{"compound": "NbReSi", "space_group": "P-62m", "method": "r²SCAN", "E_f [eV atom⁻¹]": -0.56}
{"compound": "o-HfO2", "space_group": "Pca21", "system": "point defect Ag_i", "method": "r²SCAN with HSE06 band edges", "remark": "further charges may be stable", "emission linewidth at 300 K for hole capture by the -1 charge state [eV]": 0.62}